First-principles data

crystal  symmetry  system  theory  binding energy relative to the Fermi level [eV]  XPS chemical shift [eV]  initial-state contribution to the core-level shift [eV]  screening correction to the initial-state core-level shift [eV]
Ir3Sn7  Im-3m  Sn 3d core level, reference: white tin, in space group 141  r2SCAN  485.41  0.51  0.26  0.25